Calculated properties

At the AM05 level, Li18SbAs5 (P-62m) shows a unit cell volume (Z = 1) of 397.9 Å³. At the CHGNet 0.3.0 (machine-learned potential) level, Al1 O3 Sc1 (No. 62) shows a unit cell volume (20 atoms) of 214.3 Å³. According to r2SCAN+rVV10, N1 Nb4 P3 (No. 194) has a unit cell volume of 230.6 Å³, a number of formula units Z of 2 and a volume per atom of 14.41 Å³. According to HSE06, Au1 Br3 Cl1 Na5 (No. 8) has a unit cell volume of 525.2 Å³ and a number of atoms in the cell of 20.